DFT results

Li2ScTiB6 (space group #187) by PBEsol with the coupling to phonons → electronic specific heat coefficient γ 8.39 mJ/(mol K²)
WCoB (space group #62) by PBEsol with the coupling to phonons → electronic specific heat coefficient γ 1.48 mJ/(mol K²)
ThRuAsO (space group P4/nmm) by PBEsol with the coupling to phonons → electronic specific heat coefficient γ 14.04 mJ/(mol K²)
1T-ZrTe2 (space group P-3m1) by PBEsol with the coupling to phonons → electronic specific heat coefficient γ 3.80 mJ/(mol K²)
ScAsS (space group #156) by PBEsol with the coupling to phonons → electronic specific heat coefficient γ 2.69 mJ/(mol K²)